MACE-MPA-0 (machine-learned potential) run on Ti4Co7Ge6 (Im-3m) finished: cell volume = 450.3 Å³, number of formula units Z = 2